Calculated properties

Within r2SCAN+rVV10, a small electron polaron in monoclinic Zn(N$_{3}$)$_{2}$ [P2$_{1}$/c, monoclinic] is found to have an energy gain of the trapped state over the delocalized state of 1.44 eV, an energy level below the conduction band minimum of 3.41 eV, a lattice distortion energy of 1.97 eV and a hopping activation energy E$_{a}$ of 0.89 eV.
NaCdPO4 [Pnma] (at 300 K) was studied in r2SCAN meta-GGA, where its 50% quantile of the κ$_{L}$-weighted phonon frequency distribution for a 100 nm grain size equals 64 cm-1 and its 90% quantile of the κ$_{L}$-weighted phonon frequency distribution for a 100 nm grain size equals 176 cm-1.